Simulation summary

r2SCAN gives Sc<sub>5</sub>HfGa<sub>3</sub> (P6<sub>3</sub>/mcm, No. 193) an energy above hull (E<sub>hull</sub>) of 37 meV per atom, a cohesive energy of 4.39 eV atom⁻¹, a DOS at the Fermi level of 0.78 per eV per atom, a bare Sommerfeld coefficient of 16.47 mJ/(mol K²), a mass density of 5.62 g/cm³ and a ΔE<sub>f</sub> with SOC of -0.501 eV atom⁻¹.
r2SCAN gives Ag<sub>14</sub>AuZn (Amm2, No. 38) an energy above hull (E<sub>hull</sub>) of 14 meV per atom, a cohesive energy of 2.83 eV atom⁻¹, a DOS at the Fermi level of 0.26 per eV per atom, a bare Sommerfeld coefficient of 9.8 mJ/(mol K²), a mass density of 10.75 g/cm³ and a ΔE<sub>f</sub> with SOC of -0.018 eV atom⁻¹.
r2SCAN+rVV10 predicts that TlPdNpS3 (P21/m) has an energy above hull (E<sub>hull</sub>) of 103 meV per atom, a cohesive energy of 4.58 eV atom⁻¹, a DOS at the Fermi level of 0.20 per eV per atom, a bare Sommerfeld coefficient of 2.88 mJ/(mol K²), a mass density of 7.15 g/cm³ and a ΔE<sub>f</sub> with SOC of -1.054 eV atom⁻¹.
r2SCAN+rVV10 predicts that Y2Bi (I4/mmm) has an energy above hull (E<sub>hull</sub>) of 28 meV per atom, a cohesive energy of 4.51 eV atom⁻¹, a DOS at the Fermi level of 0.79 per eV per atom, a bare Sommerfeld coefficient of 5.61 mJ/(mol K²), a mass density of 7.30 g/cm³ and a ΔE<sub>f</sub> with SOC of -0.734 eV atom⁻¹.